Computed values

r2SCAN+rVV10 gives Li4Ir3F (space group P63/mmc, hexagonal) a volume of the unit cell (16 atoms) of 188.0 Å³. LAK predicts that ScAgCuZn (space group F-43m, cubic) has a volume of the unit cell (Z = 4) of 272.4 Å³. revTPSS gives W2IrAg (space group Pmm2, orthorhombic) a volume of the unit cell of 60.25 Å³, a number of atoms in the cell of 4 and a volume per atom of 15.06 Å³. r²SCAN gives Li8Mg (space group I4/mmm, tetragonal) a volume of the unit cell (18 atoms) of 374.2 Å³ and a volume per atom of 20.79 Å³. r²SCAN predicts that Nd2Fe2O3Se2 (space group I4/mmm) has a volume of the unit cell of 302.9 Å³, a number of formula units Z of 2 and a volume per atom of 16.83 Å³. PBE gives L12 TiPd3 (space group Pm-3m) a volume of the unit cell (4 atoms) of 60.45 Å³ and a volume per atom of 15.11 Å³. r2SCAN+D4 gives ordered In0.5Ga0.5Te (space group R-3m, rhombohedral) a volume of the unit cell (hexagonal axes) of 327.6 Å³ and a number of atoms in the cell of 12. r2SCAN+rVV10 predicts that ZnPt3O6 (space group Cmmm) has a volume of the unit cell (Z = 2) of 222.2 Å³.